Computed values

compound, space group, case, experiment, method, calculated max. energy gap near EF [eV], calculated energy of the lowest unoccupied state relative to the highest occupied state [eV]
PtS, P42/m, "Ca_Pt center (site 3 of 3), x_Ca = 6.25%", "undoped PtS (tetragonal, B17, P42/mmc): optical gap 0.8 eV (polycrystal)", r2SCANh, 1.205, 1.205